Simulation summary

| Crystal | Space group | Case | Functional | Remark | Result | experimental value |
|---|---|---|---|---|---|---|
| InAuLaCa | #216 | - | r²SCAN | - | bare Drude plasma energy 4.57 eV; lowest plasmon energy 10.73 eV; −ε_1/ε_2 at 633 nm 0.30; opaque-surface solar absorptance α_sol 41 %; daylight transmission at 10 nm thickness 28 %; mean imaginary part of the interband dielectric function from 800 to 2500 nm 23 | - |
| ordered Hg0.2Cd0.8Se | #160 | at T = 300 K | r²SCAN+rVV10 | - | lattice contribution to the thermal conductivity 1.4 W m⁻¹ K⁻¹; lattice contribution to thermal conductivity in the isotopically pure limit 1.4 W m⁻¹ K⁻¹; κ_lat (grain size 100 nm) 1.1 W m⁻¹ K⁻¹; phononic thermal diffusivity 0.98 mm²/s; constant-volume volumetric heat capacity ρc_v 1.40 MJ/(m³ K); heat-capacity-weighted relative anharmonic linewidth (% of phonon frequency) 4.7 | - |
| ordered Ba0.8Sr0.2SnO3 | #166 | - | r²SCAN | - | O 2p electron count per atom (filled states) 5.2; occupied O 2p band center relative to the valence band maximum -1.74 eV | - |
| Zn3PdCa3 | #12 | - | r²SCAN | - | lightness (L*) 84; color coordinate a* 1; b* value 2; C*_ab 3 | - |
| Ga4Ni2La3 | #12 | - | r²SCAN | - | orbital-resolved DOS at E_F for La 5d (eV⁻¹ per La atom) 0.81; orbital-resolved DOS at E_F for La 4f (eV⁻¹ per La atom) 0.089; orbital-resolved DOS at E_F for Ni 3d (eV⁻¹ per Ni atom) 0.54; orbital-resolved DOS at E_F for Ga 4s (eV⁻¹ per Ga atom) 0.041; orbital-resolved DOS at E_F for Ga 4p (eV⁻¹ per Ga atom) 0.44 | - |
| C12H10Se2 | #14 | - | LDA | doubtful: it includes the strain energy of another functional's geometry | enthalpy of formation 0.22 eV per atom | - |
| MgBa2SbAs | #36 | at T = 300 K | r²SCAN+rVV10 | - | lattice contribution to the thermal conductivity 1.4 W m⁻¹ K⁻¹; lattice contribution to thermal conductivity in the isotopically pure limit 1.4 W m⁻¹ K⁻¹; κ_lat (grain size 100 nm) 0.97 W m⁻¹ K⁻¹; phononic thermal diffusivity 1.2 mm²/s; constant-volume volumetric heat capacity ρc_v 1.15 MJ/(m³ K); heat-capacity-weighted relative anharmonic linewidth (% of phonon frequency) 2.7 | - |
| hafnium ditelluride (HfTe2) | #164 | - | GGA-PBEsol | - | density ρ 8.388 g/cm3; mean distance to the closest neighbouring atom 2.860 Å; a 3.871 Å; unit-cell edge length c 6.614 Å; ⟨d_NN⟩ (Hf site, 6-fold coordination) 2.860 Å | a = 3.95, c = 6.69 Å (1T) |